First-principles data

BaP4 (P42/nmc) by r2SCAN+rVV10 => unit cell volume 602.2 Å³, number of formula units Z 4
D019 Ni3Zr by r²SCAN => unit cell volume (Z = 2) 102.6 Å³
IrPt3B8 (Fmm2, No. 42) by r²SCAN => unit cell volume 475.0 Å³, number of atoms in the cell 48, volume per atom 9.896 Å³
Pb2MnTeO6 (Fm-3m, No. 225) by HSE12 (remark: not the ground state) => cell volume (40 atoms) 526.6 Å³, volume per atom 13.17 Å³